* rhombohedral Dy₅Co₂B₆ in R3̄m, No. 166: r2SCAN meta-GGA energy above hull 0.0 meV/atom, states at Fermi level 0.32 per eV per atom, unenhanced Sommerfeld coefficient 9.8 mJ/(mol K²), density 8.54 g/cm³
* Ca6RuSb2 in P-62m: r2SCAN+rVV10 energy above hull 79 meV/atom, cohesive energy 3.47 eV/atom, states at Fermi level 0.33 per eV per atom, unenhanced Sommerfeld coefficient 7.02 mJ/(mol K²), density 3.76 g/cm³, formation energy with spin-orbit coupling -0.631 eV/atom
* orthorhombic La₂Zn₃Sn₃ in Pmmm, No. 47: r2SCAN meta-GGA energy above hull 183 meV/atom, cohesive energy 3.17 eV/atom, states at Fermi level 0.44 per eV per atom, unenhanced Sommerfeld coefficient 8.32 mJ/(mol K²), density 7.00 g/cm³, formation energy with spin-orbit coupling -0.414 eV/atom
* tetragonal Pd₅GaP in P4/mmm, No. 123: r2SCAN meta-GGA energy above hull 0.0 meV/atom, cohesive energy 4.40 eV/atom, states at Fermi level 0.12 per eV per atom, unenhanced Sommerfeld coefficient 1.89 mJ/(mol K²), density 10.17 g/cm³
* Ta4NbW in C2/m: PBEsol+DMFT electronic heat capacity coefficient γ 16.362 mJ/(mol K²)
* cubic PdInBi in F4̄3m, No. 216: r2SCAN meta-GGA energy above hull 67 meV/atom, cohesive energy 3.24 eV/atom, states at Fermi level 0.36 per eV per atom, unenhanced Sommerfeld coefficient 2.52 mJ/(mol K²), density 9.88 g/cm³, formation energy with spin-orbit coupling -0.291 eV/atom
* triclinic LaFe₂SnO₆ in P1, No. 1: r2SCAN+U vibrational entropy (50 K) 15 J/(mol K), vibrational entropy (100 K) 52 J/(mol K), vibrational entropy (200 K) 136 J/(mol K), vibrational entropy (298 K) 209 J/(mol K), vibrational entropy (600 K) 362 J/(mol K), vibrational entropy (1000 K) 485 J/(mol K)
* Ti₀.₆₇Ta₀.₂₈Pb₀.₀₅Ox glass: r2SCAN+rVV10 (remark: a learned potential made the glass) vibrational entropy at 300 K 2.25 k_B per atom, zero-point energy 72.6 meV/atom
* tetragonal Zr₃Pt₁₂Al in P4/mmm, No. 123: r2SCAN meta-GGA energy above hull 1 meV/atom, cohesive energy 6.58 eV/atom, states at Fermi level 0.27 per eV per atom, unenhanced Sommerfeld coefficient 10.4 mJ/(mol K²), density 17.26 g/cm³, formation energy with spin-orbit coupling -0.993 eV/atom
* hexagonal Ni₆ZnSb in P6̄m2, No. 187: r2SCAN meta-GGA energy above hull 24 meV/atom, cohesive energy 4.10 eV/atom, states at Fermi level 0.63 per eV per atom, unenhanced Sommerfeld coefficient 11.92 mJ/(mol K²), density 9.49 g/cm³, formation energy with spin-orbit coupling -0.102 eV/atom
* LaOs2Al2B in P4/mmm: r2SCAN meta-GGA energy above hull 0.0 meV/atom, cohesive energy 6.18 eV/atom, states at Fermi level 0.31 per eV per atom, unenhanced Sommerfeld coefficient 4.38 mJ/(mol K²), density 9.58 g/cm³, formation energy with spin-orbit coupling -0.574 eV/atom
* hexagonal La₅Au₃ in P6₃/mcm, No. 193: r2SCAN meta-GGA energy above hull 41 meV/atom, cohesive energy 4.40 eV/atom, states at Fermi level 0.96 per eV per atom, unenhanced Sommerfeld coefficient 18.16 mJ/(mol K²), density 8.85 g/cm³, formation energy with spin-orbit coupling -0.685 eV/atom